{"formula": "cubic MgGeF6", "sg": "Fm-3m", "case": "cell parameters taken from MgTiF6", "xc": "DFT-r2SCAN", "softest optical mode frequency at q = 0 (negative if unstable) [cm⁻¹]": 50.47, "one-third of the trace of the high-frequency dielectric tensor": 1.863, "directionally averaged long-wavelength refractive index": 1.365, "ne − no": 0.000}
{"formula": "Zr6IrBiSb", "sg": "P-6", "xc": "DFT-r2SCAN", "volume per atom [A^3/atom]": 22}
{"formula": "cubic MnGaCr4S8", "sg": "F-43m", "xc": "DFT-r2SCAN", "dip position in the reflection spectrum [nm]": 410, "reflectance at the dip [%]": 27}
{"formula": "tetragonal Fe2B", "xc": "r2SCANh", "formation energy from the elements [eV atom⁻¹]": -0.2, "measured": "formation enthalpy = -71.13 kJ/mol, or -0.2457 eV/atom (298 K)"}
{"formula": "Ba2IrTaO6", "sg": "Fm-3m", "xc": "DFT-r2SCAN", "distance to the convex hull [meV/atom]": 16, "E_coh per atom [eV atom⁻¹]": 6.29, "density [g/cm3]": 9.24, "formation enthalpy with spin-orbit coupling [eV atom⁻¹]": -2.682}
{"formula": "monoclinic PtGaS", "sg": "P21", "xc": "DFT-r2SCAN", "direction-averaged hole mass mh (harmonic mean) [mₑ]": 0.275}
{"formula": "tetragonal Ta2RhSi2", "sg": "P4/mbm", "xc": "OFR2", "remark": "doubtful: it includes the strain energy of another functional's geometry", "formation energy from the elements [eV atom⁻¹]": -0.6}
{"formula": "tetragonal Rb2SeBr2Cl4", "sg": "I4/mmm", "xc": "r2SCAN+rVV10", "principal component of the electric field gradient at the rubidium site [×10²¹ V/m²]": 0.50, "rubidium electric field gradient (EFG) asymmetry parameter": 0.00, "Rb NQCC (absolute value) [MHz]": 1.62, "highest zero-field quadrupole resonance frequency of the Rb nuclei [MHz]": 0.810, "principal component of the electric field gradient at the selenium site [×10²¹ V/m²]": -8.24, "selenium electric field gradient (EFG) asymmetry parameter": 0.00}
{"formula": "rhombohedral CrCl3", "sg": "R-3", "xc": "r2SCAN+U+rVV10", "shear modulus μ [GPa]": 14, "Young's modulus E [GPa]": 36}
{"formula": "gamma-Cu3Sn", "sg": "Fm-3m", "xc": "DFT-r2SCAN", "current spin polarization P (majority minus minority) [%]": 0.00, "smallest principal plasma frequency [eV]": 7.90, "largest plasma energy ħω_p along any direction [eV]": 7.90, "ρ × λ [10⁻¹⁶ Ω m²]": 10.1, "product of bulk resistivity and mean free path along the most favourable axis [10⁻¹⁶ Ω m²]": 10.1, "highest ρλ among the transport axes [10⁻¹⁶ Ω m²]": 10.1}
{"formula": "orthorhombic La5PdCu2", "sg": "Fmmm", "case": "neutral Cu_Pd center, 32-atom simulation cell", "xc": "SG4", "density of states N(E) averaged over approximately EF ± 0.4 eV [states/eV per atom]": 1.273}
{"formula": "MnFe2Ni", "sg": "P3m1", "xc": "DFT-r2SCAN", "lattice parameter along the a axis [Å]": 2.602, "length of lattice vector c [Å]": 8.421, "density [g/cm3]": 7.575, "⟨dNN⟩ [Å]": 2.541, "minimum distance between any two atoms [Å]": 2.510}
{"formula": "tetragonal Y2ScMg", "sg": "P4mm", "xc": "DFT-r2SCAN", "computed electronic band gap [eV]": 0.0}
{"formula": "monoclinic KB21H18", "sg": "C2", "case": "v_B center, 4c site at fractional coordinates (0.24, 0.19, 0.37), chemical potentials from the compound's predicted decomposition products", "xc": "r2SCAN with HSE06 band edges", "ΔHf (EF = E_VBM + Eg/2) [eV]": 1.64}
{"formula": "rhombohedral AlBN2", "sg": "R3m", "case": "+0.75% [0001] uniaxial strain", "xc": "DFT-r2SCAN", "strain averaged over the two transverse directions [%]": -0.105}
{"formula": "C10H17NO6", "sg": "P21", "xc": "r2SCAN+rVV10", "principal component of the electric field gradient at the nitrogen site [×10²¹ V/m²]": -6.60, "nitrogen electric field gradient (EFG) asymmetry parameter": 0.40, "N NQCC (absolute value) [MHz]": 3.26, "highest zero-field quadrupole resonance frequency of the N nuclei [MHz]": 2.78}
{"formula": "SrAgSBr", "sg": "R-3m", "xc": "r2SCAN+rVV10", "effective mass of electrons in the (001) plane [mₑ]": 0.37, "c-axis electron effective mass [mₑ]": 0.66}
{"formula": "tetragonal ordered ZnSn0.5Si0.5As2", "sg": "I-42m", "case": "(1 0 1) face, half a layer of Sn termination above As, from the bulk band edges", "xc": "DFT-HSE06", "E_vac − E_VBM [eV]": 4.9}
{"formula": "hexagonal Ca2CuAl3", "sg": "P63/mmc", "xc": "SevenNet-l3i5 (machine-learned potential)", "remark": "without LO-TO splitting", "highest Γ-point phonon frequency [cm⁻¹]": 279}
{"formula": "rhombohedral Y2Pt6B", "sg": "R-3m", "xc": "DFT-r2SCAN", "ρ × λ (worst axis) [×10⁻¹⁶ Ω m²]": 30.5}
{"formula": "orthorhombic Ca3ZnIn2", "sg": "Cmmm", "xc": "DFT-r2SCAN", "plasma frequency ωp [eV]": 5.86, "rms band velocity at the Fermi level [×10⁵ m/s]": 8.34, "electrical resistivity times electron MFP [×10⁻¹⁶ Ω m²]": 12.5, "lowest Drude plasma frequency [eV]": 5.76, "maximum plasma frequency [eV]": 5.99, "product of bulk resistivity and mean free path (ρ0λ) along the optimal axis [×10⁻¹⁶ Ω m²]": 12.0}
{"formula": "cubic Rb2SnI6", "sg": "Fm-3m", "xc": "r2SCAN+rVV10", "Rb 4p electron count per atom (filled states)": 6.0, "normalized first moment of the occupied Rb 4p projected density of states about the VBM [eV]": -10.35, "Sn 5s electron count per atom (filled states)": 1.3, "normalized first moment of the occupied Sn 5s projected density of states about the VBM [eV]": -7.57, "Sn 5p electron count per atom (filled states)": 2.1, "I 5p electron count per atom (filled states)": 5.4}
{"formula": "cubic KBaAs", "sg": "F-43m", "xc": "DFT-HSE06", "volume per atom [A^3/atom]": 40}
{"formula": "amorphous LaAlO3", "case": "interstitial O, mean over sites", "xc": "DFT-HSE06", "remark": "this method missed its lab check; a learned potential made the glass", "+1 → 0 charge transition level above the valence band top, atoms fixed in the relaxed structure of charge state +1 [eV]": 2.90, "energy separation from the vertical +1 → 0 level up to the conduction band edge [eV]": 2.36, "-1 → -2 charge transition level above the valence band top, atoms fixed in the relaxed structure of charge state -1 [eV]": 3.71, "energy separation from the vertical -1 → -2 level up to the conduction band edge [eV]": 1.56, "-2 → -1 charge transition level above the valence band top, atoms fixed in the relaxed structure of charge state -2 [eV]": 0.06, "energy separation from the vertical -2 → -1 level up to the conduction band edge [eV]": 5.18}
{"formula": "CoC4N2H4Cl2", "sg": "Cmmm", "xc": "r2SCAN+rVV10", "density [g/cm3]": 2.38}
{"formula": "Mg2VO3", "sg": "P-3m1", "xc": "r2SCAN+U", "Pugh's ratio B/G": 1.37, "longitudinal sound velocity [km/s]": 8.90, "speed of sound (transverse waves) [km/s]": 5.41, "mean acoustic wave velocity [km/s]": 5.98, "Debye temperature [K]": 840, "theoretical minimum κL [W/m·K]": 2.4}
{"formula": "orthorhombic Ti3Ir5", "sg": "Cmmm", "xc": "DFT-r2SCAN", "second-order elastic constant C44 [GPa]": 189, "second-order elastic constant C55 [GPa]": 143, "second-order elastic constant C66 [GPa]": 168}
{"formula": "CsCoRu2O8", "sg": "R-3", "xc": "r2SCAN+U", "magnetic moment per atom [μB per atom]": 0.0}
{"formula": "U4As3N4", "sg": "Amm2", "xc": "DFT-r2SCAN", "orbital-resolved DOS at EF for U 6d (eV⁻¹ per U atom)": 0.080, "orbital-resolved DOS at EF for U 5f (eV⁻¹ per U atom)": 1.20, "orbital-resolved DOS at EF for As 4s (eV⁻¹ per As atom)": 0.019, "orbital-resolved DOS at EF for As 4p (eV⁻¹ per As atom)": 0.12, "orbital-resolved DOS at EF for N 2p (eV⁻¹ per N atom)": 0.017}
{"formula": "rhombohedral ordered Na0.5Li0.5H", "sg": "R-3m", "xc": "DFT-r2SCAN", "mean Na Bader volume [Å^3]": 9.1, "mean Li Bader volume [Å^3]": 3.8, "mean H Bader volume [Å^3]": 15.4}
{"formula": "tetragonal La2Rh4GaSb3", "sg": "P-4m2", "xc": "DFT-r2SCAN", "Sb 5p electron count per atom (filled states)": 3.3, "occupied Sb 5p band centre relative to EF [eV]": -3.81}
{"formula": "β-PbO", "case": "Cu_Pb center", "xc": "r2SCAN+rVV10, against HSE06's band edges", "donor ionization energy ΔED from the conduction band edge [eV]": 2.02, "defect acceptor level above the valence band edge [eV]": 2.13, "distance of the deepest charge transition level from the closer band edge [eV]": 0.93, "peak emission energy Eem of the defect [eV]": 1.29, "classical barrier for nonradiative carrier capture [eV]": 0.56}